r2SCAN+rVV10 predicts that KTl2BSe3 (space group P21/m) has a ΔE(VB1–VB2) of 0.42 eV.
r²SCAN predicts that BaCaO6Pu (space group P-31c) has a ΔE(VB1–VB2) of 0.00 eV.
r2SCAN+rVV10 predicts that Dy4N2Te3 (space group P2_1/c) has a ΔE(VB1–VB2) of 0.17 eV.
r²SCAN gives LiIn3F6 (space group Fm-3m) a ΔE(VB1–VB2) of 0.10 eV.